Calculated properties

Calculations on Ba2ZnReO6 (Fm-3m) with SevenNet-l3i5 (machine-learned potential) yield a volume of the unit cell (Z = 4) of 554.2 Å³.
Calculations on BiSe₅Sr₂Y (No. 12) with r²SCAN yield a volume of the conventional unit cell (36 atoms) of 1131 Å³.
With HSE, we obtain for Sr5CaSi2O10 (P4cc) a conventional cell volume of 537.8 Å³ and a number of formula units Z of 2.
With GGA-PBEsol, we obtain for BiCu₃S₃ (No. 148) a unit cell volume (hexagonal axes, Z = 6) of 758.1 Å³.